When Cs2KOI (P4/mmm) is calculated with MACE-MPA-0 (machine-learned potential), the unit cell volume (5 atoms) is 193.5 Å³. We ran r²SCAN on TaGe (F-43m) and found that its cell volume V (Z = 4) is 196.9 Å³. We ran r²SCAN on La4TaN5 (I4) and found that its unit cell volume (Z = 2) is 336.6 Å³. We ran HSE06 on LaYNb2O8 (I-4) and found that its unit cell volume is 316.2 Å³ and its number of atoms in the cell is 24. We ran r²SCAN on Ba3SrCaO5 (Cm) and found that its conventional cell volume (20 atoms) is 379.3 Å³ and its volume per atom is 18.97 Å³. We ran GFN1-xTB (tight binding) on Al4P2AsSb (Amm2) and found that its volume of the unit cell is 355.4 Å³ and its number of atoms in the cell is 16. When M-carbon (C) is calculated with PET-OMAD-S (machine-learned potential), the unit cell volume (16 atoms) is 94.16 Å³ and the volume per atom is 5.885 Å³. When 4H-Cu (P63/mmc) is calculated with EAM (force field), the unit cell volume (4 atoms) is 47.60 Å³ and the volume per atom is 11.90 Å³. When C2N2O6Se2 (C2/c) is calculated with rVV10, the volume of the unit cell is 675.4 Å³, the number of atoms in the cell is 48 and the volume per atom is 14.07 Å³. When tetragonal FeTe (P4/nmm) is calculated with r²SCAN0, the cell volume (4 atoms) is 119.2 Å³. We ran r²SCAN+U on Cu2NiWO5 (P-1) and found that its cell volume V is 845.3 Å³, its number of formula units Z is 8 and its volume per atom is 11.74 Å³. When Pd3CuZn2 (P4/mmm) is calculated with PBEsol, the cell volume V (Z = 1) is 80.52 Å³ and the volume per atom is 13.42 Å³. We ran SevenNet-0 (machine-learned potential) on WTiMo2C4 (Pmm2) and found that its volume of the conventional unit cell (Z = 1) is 84.39 Å³ and its volume per atom is 10.55 Å³. We ran r²SCAN+rVV10 on NaAsTe2 (R-3m) and found that its unit cell volume (hexagonal axes) is 337.8 Å³, its number of atoms in the cell is 12 and its volume per atom is 28.15 Å³. We ran r²SCAN on HfGeSi2O8 (Immm) and found that its cell volume is 224.6 Å³ and its number of atoms in the cell is 24. We ran WC on Au3Ag (P-6m2) and found that its unit cell volume is 68.14 Å³, its number of formula units Z is 1 and its volume per atom is 17.04 Å³. We ran rev-vdW-DF2 on NbWTe4 (P-6m2) and found that its unit-cell volume is 156.0 Å³, its number of formula units Z is 1 and its volume per atom is 25.99 Å³. We ran r²SCAN+D3 on rock salt CoO (Fm-3m) (remark: D3 may have made this false) and found that its unit-cell volume is 76.88 Å³, its number of formula units Z is 4 and its volume per atom is 9.610 Å³. We ran r²SCAN on TiNbMoCu5 (P4/mmm) and found that its cell volume V is 107.2 Å³, its number of atoms in the cell is 8 and its volume per atom is 13.40 Å³. We ran PET-OMat-S (machine-learned potential) on rhombohedral FeF3 and found that its conventional cell volume (hexagonal axes) is 328.7 Å³ and its number of formula units Z is 6. We ran PBEsol on Li3NbO4 (Pnma) and found that its unit cell volume (32 atoms) is 369.8 Å³. We ran PBE on CdO (Fm-3m) and found that its unit-cell volume (Z = 4) is 109.4 Å³. When SrNi2Ga2 (I4/mmm) is calculated with r²SCAN, the cell volume (Z = 2) is 181.6 Å³. We ran HSE06 on NaLiCa2SbP (Pm) and found that its cell volume is 333.9 Å³ and its number of formula units Z is 2.